DFT results

With r2SCAN, we obtain for NaCa2Al2(PO4)2(OH)F4·2H2O (P21/m) (at 300 K) a median free path (heat carriers) of 15 nm, a median speed (heat carriers) of 3.3 km/s and a median lifetime (heat carriers) of 5.0 ps. With r2SCAN, we obtain for cubic AlLiK2F6 (absolute temperature 300 K) a median free path (heat carriers) of 11 nm, a median speed (heat carriers) of 3.4 km/s and a median lifetime (heat carriers) of 3.2 ps. With r2SCAN, we obtain for AuAgS4 (P2/c) (absolute temperature 300 K) a median free path (heat carriers) of 46 nm, a median speed (heat carriers) of 1.7 km/s and a median lifetime (heat carriers) of 25 ps. Calculations on lonsdaleite silicon (absolute temperature 300 K) with r2SCAN yield a median free path (heat carriers) of 310 nm, a median speed (heat carriers) of 4.8 km/s and a median lifetime (heat carriers) of 66 ps. With r2SCAN, we obtain for kappa-gallium oxide (absolute temperature 600 K) a median free path (heat carriers) of 8.9 nm, a median speed (heat carriers) of 3.1 km/s and a median lifetime (heat carriers) of 2.5 ps. With r2SCAN, we obtain for Zn2CuF6 (P2_1/c) (absolute temperature 300 K) a median free path (heat carriers) of 11 nm, a median speed (heat carriers) of 2.2 km/s and a median lifetime (heat carriers) of 4.1 ps. Calculations on palladium diphosphide (PdP2) (C2/c) (absolute temperature 600 K) with r2SCAN yield a median free path (heat carriers) of 87 nm, a median speed (heat carriers) of 3.1 km/s and a median lifetime (heat carriers) of 27 ps. With r2SCAN, we obtain for CuLa3GeS7 (P6_3) (absolute temperature 300 K) a median free path (heat carriers) of 55 nm, a median speed (heat carriers) of 2.4 km/s and a median lifetime (heat carriers) of 18 ps. With r2SCAN, we obtain for V3Ba5O12F (P6_3/m) (absolute temperature 300 K) a median free path (heat carriers) of 30 nm, a median speed (heat carriers) of 2.2 km/s and a median lifetime (heat carriers) of 9.4 ps. Calculations on In6PtSi2O9 (Fm-3m) (absolute temperature 600 K) with r2SCAN yield a median free path (heat carriers) of 13 nm, a median speed (heat carriers) of 2.7 km/s and a median lifetime (heat carriers) of 4.3 ps. Calculations on Cr2GaBiS6 (P2_1/m) (absolute temperature 300 K) with r2SCAN yield a median free path (heat carriers) of 34 nm, a median speed (heat carriers) of 2.0 km/s and a median lifetime (heat carriers) of 15 ps. Calculations on RhCuCa3O6 (C2/c) (absolute temperature 300 K) with r2SCAN yield a median free path (heat carriers) of 20 nm, a median speed (heat carriers) of 3.3 km/s and a median lifetime (heat carriers) of 5.4 ps.